Crystal  Symmetry  Method  Result
Ag8Ga6Sn  R-3  r²SCAN  calculated energy gap 0.00 eV
GeSi7  P-43m  the study of doping limits (r2SCAN+rVV10, against HSE06's band edges)  n-type dopability limit below the conduction-band minimum (CBM) -1.33 eV; EF − EV at the p-type doping limit -1.44 eV; lower of the n-type and p-type doping limits -1.44 eV